orthorhombic GdNiO3 | DFT (r2SCAN) | unit cell volume: 214.6 Å³ | number of formula units Z: 4 | volume per atom: 10.73 Å³
orthorhombic GeO2 (C222_1) | DFT-PBE | volume of the unit cell (24 atoms): 407.5 Å³
tetragonal Ni2CuAl4 intermetallic (I4/mmm) | hybrid DFT (HSE06) | volume of the conventional unit cell: 189.6 Å³ | number of formula units Z: 2
monoclinic GeSiO4 (C2) | rigid-ion Morse (force field) | volume of the conventional unit cell: 423.3 Å³ | number of atoms in the cell: 24
orthorhombic Li2HOCl (Pnma) | DFT-PBE | volume of the unit cell: 306.6 Å³ | number of atoms in the cell: 20
tetragonal KRb3Cu2Au2Cl4Br8 (P-4m2) | hybrid DFT (HSE06) | unit cell volume: 634.2 Å³ | number of atoms in the cell: 20 | volume per atom: 31.71 Å³
C6H6N2O4S (Cc) | MACE-MPA-0+D3(BJ) (machine-learned potential) (remark: doubtful: it relaxed to a cell whose proportions differ from the given one's by over 8%) | volume of the conventional unit cell: 830.8 Å³ | number of formula units Z: 4
rhombohedral Li2Zn2PSb (R3m) | DFT (LDA) | unit cell volume (hexagonal axes): 313.2 Å³ | number of formula units Z: 3
orthorhombic sodium gallium oxide NaGaO2 (Pbca) | DFT (r2SCAN) | conventional cell volume (Z = 16): 828.2 Å³ | volume per atom: 12.94 Å³
Cr2Pd2Pt (I4/mmm) | DFT (r2SCAN) | volume of the conventional unit cell: 144.6 Å³ | number of atoms in the cell: 10
ThPt2 (I4/mmm) | DFT (r2SCAN) | unit cell volume: 252.7 Å³ | number of formula units Z: 4
K2Sc2Bi2Se (I4/mmm) | r2SCAN+rVV10 | unit cell volume: 457.2 Å³ | number of formula units Z: 2
HgLaTe2 (R-3m) | SevenNet-0 (machine-learned potential) | unit cell volume (hexagonal axes, Z = 3): 459.6 Å³
tetragonal BNO4 (I-4) | rSCAN | cell volume V (12 atoms): 95.85 Å³
monoclinic In8Al4P6Sb3As3 (Cm) | PET-OMat-S (machine-learned potential) | unit-cell volume: 1319 Å³ | number of formula units Z: 2
tetragonal Ag2CuAsSe4 (I-4) | DFT-PBEsol | cell volume (16 atoms): 378.1 Å³
trigonal Sc3Sb2Se (P-3m1) | DFT (r2SCAN) | volume of the conventional unit cell: 142.2 Å³ | number of formula units Z: 1
rhombohedral zinc telluride ZnTe (R3m) | DFT (r2SCAN) | volume of the conventional unit cell (hexagonal axes): 514.4 Å³ | number of formula units Z: 9
PbGeSi2O8 (Immm) | DFT (LDA) | unit cell volume (24 atoms): 231.3 Å³
monoclinic tungsten molybdenum oxide WMoO4 (P2_1/c) | PET-MAD-S 1.6 (machine-learned potential) | volume of the conventional unit cell: 131.7 Å³ | number of formula units Z: 2
monoclinic CsVTeO5 (P2_1/c) | DFT (r2SCAN) | unit cell volume: 658.9 Å³ | number of atoms in the cell: 32
MnP-type ZrTe (Pnma) | OFR2 | unit cell volume (8 atoms): 192.9 Å³
Na2LiInCl6 (R3) | DFT-PBEsol | cell volume V (hexagonal axes, Z = 3): 755.3 Å³
orthorhombic cesium cobalt vanadium selenide Cs2CoVSe4 (Fddd) | r2SCAN+rVV10 | unit cell volume (Z = 8): 2020 Å³
tetragonal LuIr2Be2 intermetallic (I4/mmm) | DFT-PBEsol | volume of the unit cell: 143.3 Å³ | number of formula units Z: 2 | volume per atom: 14.33 Å³
tetragonal strontium platinum zinc nitride Sr2PtZnN (P4/mmm) | AM05 | unit cell volume (Z = 1): 110.8 Å³ | volume per atom: 22.17 Å³
Tl2GeO3 (C2/c) | HSEsol | unit cell volume: 1372 Å³ | number of formula units Z: 12 | volume per atom: 19.05 Å³
cubic Nb2MoNi intermetallic (Fm-3m) | DFT-PBEsol | unit cell volume: 245.2 Å³ | number of atoms in the cell: 16 | volume per atom: 15.32 Å³
Fe2Ni (P-3m1) | DFT-PBEsol | unit cell volume: 32.83 Å³ | number of atoms in the cell: 3 | volume per atom: 10.94 Å³
tetragonal UCoIr5Zn intermetallic (P4/mmm) | DFT-PBE | unit cell volume (8 atoms): 121.3 Å³
tetragonal LaYBi intermetallic (P4/nmm) | DFT (r2SCAN) | volume of the conventional unit cell: 196.7 Å³ | number of atoms in the cell: 6
hexagonal Hf4AsGaN2 (P-6m2) | r2SCAN+SOC | unit-cell volume: 122.6 Å³ | number of formula units Z: 1